First-principles data

We ran PET-OMat-S (machine-learned potential) on AlScN2 (P-4m2) and found that its cell volume V is 50.33 Å³ and its number of formula units Z is 1.

We ran DFT-PBEsol on Sn5ZnP2BiAs (Amm2) and found that its unit cell volume is 517.7 Å³ and its number of atoms in the cell is 20.

We ran DFT-r2SCAN on the titanium tantalum aluminum carbide Ti5TaAl2C4 (P3m1) and found that its conventional cell volume is 152.9 Å³, its number of atoms in the cell is 12 and its volume per atom is 12.74 Å³.

We ran rVV10 on InGeS3 (P-31m) and found that its unit cell volume is 239.4 Å³ and its number of atoms in the cell is 10.

We ran DFT-r2SCAN on the Hf-Ag compound HfAg3 (P4/nmm) and found that its unit cell volume is 148.2 Å³, its number of formula units Z is 2 and its volume per atom is 18.53 Å³.

We ran r2SCAN+SOC on AlGa3AsN3 (Pm) and found that its unit cell volume is 109.6 Å³ and its number of atoms in the cell is 8.

We ran DFT-r2SCAN on Hf3TiMo8 (P-4m2) and found that its volume of the unit cell (12 atoms) is 212.1 Å³ and its volume per atom is 17.67 Å³.

When the rhenium tin arsenide Re3SnAs6 (I4/mmm) is calculated with r2SCAN+rVV10, the unit cell volume (40 atoms) is 690.0 Å³.

When NaCl-type RbBr is calculated with DFT-PBEsol, the unit cell volume is 321.1 Å³ and the number of atoms in the cell is 8.

When the Ti-Pd compound TiPd2 (I4/mmm) is calculated with DFT-r2SCAN, the unit cell volume (6 atoms) is 91.68 Å³.

When the sodium copper oxide NaCuO (I4/mmm) is calculated with DFT (LDA), the volume of the conventional unit cell is 339.7 Å³, the number of formula units Z is 8 and the volume per atom is 14.15 Å³.

When the indium gold antimonide InAuSb2 (P3m1) is calculated with DFT-PBE, the unit-cell volume is 133.7 Å³ and the number of atoms in the cell is 4.

We ran DFT-PBEsol on AlGa3Sn4O14 (P1) and found that its volume of the unit cell is 296.1 Å³, its number of formula units Z is 1 and its volume per atom is 13.46 Å³.

When orthorhombic SnAg3 is calculated with DFT-PBE, the unit cell volume is 155.4 Å³ and the number of formula units Z is 2.

We ran SevenNet-l3i5+D3(BJ) (machine-learned potential) on the magnesium zirconium selenide MgZrSe2 (P6_3/mmc) and found that its unit cell volume (8 atoms) is 160.9 Å³.

We ran DFT-r2SCAN on HfSn3O8 (P-42m) and found that its volume of the conventional unit cell is 135.9 Å³ and its number of formula units Z is 1.

We ran PET-MAD-S 1.6 (machine-learned potential) on the Nb-Pd-Au compound Nb5Pd4Au (P4/mmm) and found that its unit cell volume is 163.4 Å³ and its number of formula units Z is 1.

We ran r2SCAN+D4 on SiBr3F (Pnma) and found that its unit-cell volume is 623.4 Å³ and its number of atoms in the cell is 20.

We ran PBE0 on the lithium silver niobium sulfide LiAg2NbS4 (P-42m) and found that its conventional cell volume is 225.9 Å³, its number of formula units Z is 1 and its volume per atom is 28.23 Å³.

When BaSrSeTe (R3m) is calculated with DFT-PBEsol, the cell volume (hexagonal axes) is 426.8 Å³, the number of formula units Z is 3 and the volume per atom is 35.57 Å³.

When Li3SbO4 (P2/c) is calculated with SevenNet-l3i5 (machine-learned potential), the conventional cell volume is 157.7 Å³, the number of atoms in the cell is 16 and the volume per atom is 9.855 Å³.

We ran rigid-ion Morse (force field) on TiO2-B (remark: doubtful: it relaxed to a cell whose proportions differ from the given one's by over 8%) and found that its volume of the unit cell is 294.1 Å³ and its number of atoms in the cell is 24.

When the La-Fe-Co-Pt compound La2Fe2Co12Pt3 (R3m) is calculated with DFT-r2SCAN, the volume of the conventional unit cell (hexagonal axes) is 799.1 Å³, the number of atoms in the cell is 57 and the volume per atom is 14.02 Å³.

When HfTi2Nb2C4As (P63/mmc) is calculated with DFT-PBEsol, the cell volume (Z = 2) is 239.4 Å³.

We ran DFT-PBE on GeSb2Te4 (I-4m2) and found that its conventional cell volume is 450.4 Å³ and its number of atoms in the cell is 14.

When the Ba-Ga compound BaGa (C2/m) is calculated with WC, the cell volume is 291.4 Å³ and the number of atoms in the cell is 8.

When the sodium aluminum selenide NaAlSe2 (I-42d) is calculated with MACE-MPA-0+D3(BJ) (machine-learned potential), the unit-cell volume is 397.2 Å³ and the number of formula units Z is 4.

When K6ZnTe4 (P63mc) is calculated with PET-MAD-S 1.6 (machine-learned potential), the conventional cell volume is 853.6 Å³, the number of formula units Z is 2 and the volume per atom is 38.80 Å³.

When the lead selenide PbSe (P6_3/mmc) is calculated with DFT-HSE06, the unit cell volume (4 atoms) is 117.9 Å³.

When the titanium manganese germanide TiMnGe (P-62m) is calculated with revTPSS, the unit cell volume (Z = 3) is 120.6 Å³.

We ran GFN1-xTB (tight binding) on Ge5Si (I-4m2) and found that its volume of the unit cell is 287.2 Å³, its number of formula units Z is 2 and its volume per atom is 23.94 Å³.

We ran r2SCAN+rVV10 on C22H17N (C2) and found that its cell volume is 742.4 Å³ and its number of atoms in the cell is 80.